PBEsol run on orthorhombic KLaHf2O6 in Amm2, no. 38 finished: volume of the unit cell = 272.7 Å³, number of formula units Z = 2, volume per atom = 13.63 Å³
rVV10 run on rhombohedral zinc cyanamide in R-3m, no. 166 finished: volume of the unit cell (hexagonal axes) = 132.2 Å³, number of atoms in the cell = 12
GAM run on monoclinic barium metavanadate in C2/m, no. 12 finished: volume of the unit cell = 331.4 Å³, number of atoms in the cell = 18
PET-OMAD-S (machine-learned potential) run on rhombohedral In4Al2P3Sb2As in R3, no. 146 finished: volume of the unit cell (hexagonal axes) = 961.5 Å³, number of formula units Z = 3
PBEsol run on monoclinic PdAg10Sb in C2/m, no. 12 finished: volume of the unit cell = 819.4 Å³, number of atoms in the cell = 48, volume per atom = 17.07 Å³
PBE run on ThS in Fm-3m finished: volume of the unit cell (8 atoms) = 186.8 Å³, volume per atom = 23.35 Å³
r2SCAN run on tetragonal Y2Ga2Ge2N in I4/mmm, no. 139 finished: volume of the unit cell (Z = 2) = 263.2 Å³
r2SCAN run on tetragonal YPaN2Te in I4mm, no. 107 finished: volume of the unit cell = 198.2 Å³, number of atoms in the cell = 10
r2SCAN run on rhombohedral Pt3AgB in R-3m, no. 166 finished: volume of the unit cell (hexagonal axes, 30 atoms) = 435.3 Å³
r2SCAN run on monoclinic zirconium pyrophosphate in P21/c, no. 14 finished: volume of the unit cell = 600.8 Å³, number of formula units Z = 4
HISS run on tetragonal ZrCrN in P4/nmm, no. 129 finished: volume of the unit cell (Z = 2) = 71.38 Å³
r2SCAN run on ScIn3Se6 in R3 finished: volume of the unit cell (hexagonal axes, 30 atoms) = 764.6 Å³
PBEsol run on cubic tin dioxide in Fd-3m, no. 227 finished: volume of the unit cell = 716.9 Å³, number of formula units Z = 16
SevenNet-l3i5 (machine-learned potential) run on triclinic CsKScInO4 in P-1, no. 2 finished: volume of the unit cell = 254.8 Å³, number of formula units Z = 2, volume per atom = 15.92 Å³
r2SCAN run on monoclinic Ag2TaNbO6 in C2, no. 5 finished: volume of the unit cell = 318.1 Å³, number of formula units Z = 2
r2SCAN+rVV10 run on La3Sb3N in C2/m finished: volume of the unit cell = 814.5 Å³, number of formula units Z = 4